Calculations on Sr3Ir2MnO9 (P63mc) with PBE+U yield a cell volume V of 397.5 Å³, a number of atoms in the cell of 30 and a volume per atom of 13.25 Å³. With DFT-LDA, we obtain for tetragonal ZrCd₃ (P4/mmm) a conventional cell volume of 78.88 Å³ and a number of formula units Z of 1. Calculations on rhombohedral LiCuPdLa (R3m) with DFT (r2SCAN) yield a cell volume (hexagonal axes) of 241.4 Å³ and a number of atoms in the cell of 12. With DFT (PBEsol), we obtain for orthorhombic Hg₃SSeTe (Imm2) a cell volume of 353.0 Å³ and a number of formula units Z of 2. Calculations on rhombohedral GaLaO₃ with DFT (PBEsol) yield a unit-cell volume (hexagonal axes, Z = 6) of 351.1 Å³. With DFT (r2SCAN), we obtain for rhombohedral Al₃Fe₁₄Dy₂ (R3m) a volume of the conventional unit cell (hexagonal axes) of 805.4 Å³ and a number of formula units Z of 3. Calculations on Y2CuPdO6 (P21/c) with r2SCAN+U yield a unit cell volume of 227.2 Å³ and a number of atoms in the cell of 20. Calculations on monoclinic LiAuCa (Cm) with DFT (PBEsol) yield a volume of the unit cell of 255.7 Å³, a number of atoms in the cell of 12 and a volume per atom of 21.31 Å³. With r2SCAN+rVV10, we obtain for YAu3P2 (Cm) a unit cell volume of 3072 Å³ and a number of formula units Z of 24. With SevenNet-l3i5 (machine-learned potential), we obtain for Mg6Sb3As (R-3m) a unit cell volume (hexagonal axes, 30 atoms) of 855.4 Å³. With DFT (PBEsol), we obtain for C15 Al₂Ca (Fd3̄m) a unit cell volume of 499.2 Å³, a number of atoms in the cell of 24 and a volume per atom of 20.80 Å³. With DFT-LDA, we obtain for rhombohedral Pt₃Ca₂O₈ (R3̄m) a unit cell volume (hexagonal axes) of 498.8 Å³ and a number of formula units Z of 3. With PET-OMAD-S (machine-learned potential), we obtain for Ga4Al2AsSb5 (Cm) a conventional cell volume of 666.0 Å³, a number of atoms in the cell of 24 and a volume per atom of 27.75 Å³. With DFT (r2SCAN), we obtain for tetragonal CuMoHf (P4/nmm) a unit cell volume (Z = 2) of 96.66 Å³ and a volume per atom of 16.11 Å³. Calculations on orthorhombic TiHfMgO₅ (Cmc2₁) with DFT (r2SCAN) yield a volume of the unit cell (Z = 4) of 391.4 Å³. With r2SCAN0, we obtain for orthorhombic NbMg₂O₂F₃ (Pmn2₁) a unit cell volume of 182.2 Å³, a number of atoms in the cell of 16 and a volume per atom of 11.39 Å³. Calculations on Mg2PbSe2S (Cmc21) with DFT (PBEsol) yield a cell volume V (24 atoms) of 671.1 Å³. Calculations on monoclinic DyLa₂Cs₃S₆ (C2/m) with r2SCAN+rVV10 yield a unit cell volume (24 atoms) of 744.5 Å³. Calculations on Ba3GeO4 (Pmn21) with r2SCAN+rVV10 yield a unit-cell volume of 316.8 Å³, a number of atoms in the cell of 16 and a volume per atom of 19.80 Å³. With r2SCAN+rVV10, we obtain for triclinic C₁₀H₁₂CdN₄O₄ (P1̄) a volume of the unit cell (Z = 1) of 313.4 Å³. With r2SCAN+U, we obtain for triclinic MoHg₃Se₂F₆ (P1̄) a unit cell volume of 226.6 Å³ and a number of formula units Z of 1. Calculations on trigonal Pt₂MgSc₂La (P3̄m1) with DFT (r2SCAN) yield a cell volume V (6 atoms) of 132.1 Å³. With DFT (PBE), we obtain for cubic InN (F4̄3m) a unit-cell volume (Z = 4) of 128.1 Å³ and a volume per atom of 16.01 Å³. Calculations on PbSiGe10 (P1) with RPBE yield a unit cell volume (Z = 1) of 276.9 Å³.